Calculated properties

Crystal & Symmetry & Theory & R2SCAN gap without the coupling [eV] \\
\hline
Al2Ca3P4 & Pnnm & r²SCAN & 1.27 \\
W2SrBaO8 & I-4m2 & r²SCAN & 5.04 \\